First-principles data

* VNbCo6 (P-6m2): PET-OMat-S (machine-learned potential) unit cell volume 92.25 Å³, number of atoms in the cell 8
* MgNi3 (R-3m): DFT (r2SCAN) unit cell volume (hexagonal axes) 452.5 Å³, number of atoms in the cell 36
* KFeAlH6 (F-43m): DFT (PBE) volume of the conventional unit cell (Z = 4) 389.5 Å³
* CSe2 (carbon diselenide) (Pbcn): r2SCAN+rVV10 volume of the conventional unit cell 348.5 Å³, number of formula units Z 4
* InGa2Sb3 (Imm2): DFT (PBE) unit cell volume 384.8 Å³, number of formula units Z 2
* In16Ga15Si2P31 (Pm): r2SCANh cell volume 1458 Å³, number of atoms in the cell 64
* Au3Ag3Al2 (P-62m): PET-OMAD-S (machine-learned potential) unit-cell volume (Z = 1) 131.9 Å³
* Ga2AlSbAs2 (I-4m2): PET-MAD-S 1.6 (machine-learned potential) unit cell volume (12 atoms) 297.4 Å³
* half-Heusler TiPtGe (F-43m): r2SCAN+SOC unit cell volume (Z = 4) 210.3 Å³
* 1T-PtSSe: PBE+D3(BJ) unit cell volume (Z = 1) 55.06 Å³
* PdPt3Ni4Ge2Si2 (I4mm): r2SCAN+rVV10 unit cell volume (24 atoms) 311.1 Å³
* Ca2Ti3PbO10 (P-1): DFT (r2SCAN) cell volume 211.1 Å³, number of atoms in the cell 16